Task: estimate the r2SCAN result for V8MoCr2 in #12 (remark: metallic, and in good metals electrons carry most of the heat).
Answer: Debye temperature 351 K and minimum lattice thermal conductivity 1.0 W/(m K)

In the lab, Co (P63/mmc) shows a Debye temperature of 380 K (hcp, 293 K, calorimetric).
Task: estimate the r²SCAN0 result for hcp Co in #194.
Answer: Debye temperature 479 K

In the lab, LaN (Fm-3m) shows a Debye temperature of 300 K (B1, calorimetric, computed per mole of metal atoms, not per mole of all atoms, low-temperature specific heat).
Task: estimate the B3LYP result for NaCl-type LaN.
Answer: Debye temperature 408 K

Experiment gives La3Se4 (I-43d) a Debye temperature of 195 K (calorimetric).
Task: estimate the HSEsol result for Th3P4-type La3Se4.
Answer: Debye temperature 239 K

In experiments on B6P (R-3m), the Debye temperature is 1160 K (boron carbide type, from elastic constants, sound velocities).
Q: What does r²SCANh give for B6P in #166?
A: The Debye temperature is 1412 K.